{"compound": "trigonal CoCdSrF₆", "space_group": "P3̄1c", "method": "r2SCAN+U", "saturation magnetisation μ_0M_s [T]": 0.25}
{"compound": "orthorhombic CrSbS₃", "space_group": "Pnma", "method": "r2SCAN+rVV10", "saturation magnetisation μ_0M_s [T]": 0.34}
{"compound": "trigonal PuAl₂Ba₃O₈", "space_group": "P3̄m1", "method": "r2SCAN+U", "saturation magnetisation μ_0M_s [T]": 0.21}
{"compound": "monoclinic PtNi₅", "space_group": "Cm", "method": "r2SCAN", "saturation magnetisation μ_0M_s [T]": 0.69, "electron spin polarisation at ε_F [%]": -74}
{"compound": "orthorhombic RuCoFeV", "space_group": "Pmmm", "method": "r2SCAN", "saturation magnetisation μ_0M_s [T]": 1.29, "electron spin polarisation at ε_F [%]": 32}
{"compound": "Bi2ZnCrO6", "space_group": "P1", "method": "r2SCAN+U", "saturation magnetisation μ_0M_s [T]": 0.18}
{"compound": "orthorhombic IrNiCoTa", "space_group": "Pmmm", "method": "r2SCAN", "saturation magnetisation μ_0M_s [T]": 0.20, "electron spin polarisation at ε_F [%]": -55}
{"compound": "tetragonal MoCaLi₂F₈", "space_group": "I4̄", "method": "r2SCAN+U", "saturation magnetisation μ_0M_s [T]": 0.18}
{"compound": "VFe4Ni3", "space_group": "Immm", "method": "r2SCAN", "saturation magnetisation μ_0M_s [T]": 1.37, "electron spin polarisation at ε_F [%]": -30}
{"compound": "monoclinic MoNbCrO₆", "space_group": "C2/c", "method": "r2SCAN+U", "saturation magnetisation μ_0M_s [T]": 0.59}
{"compound": "monoclinic ThEuGe₂O₇", "space_group": "C2", "method": "r2SCAN", "saturation magnetisation μ_0M_s [T]": 0.47}
{"compound": "rhombohedral AlNi₁₆La₂", "space_group": "R3m", "method": "r2SCAN", "saturation magnetisation μ_0M_s [T]": 0.30, "electron spin polarisation at ε_F [%]": -59}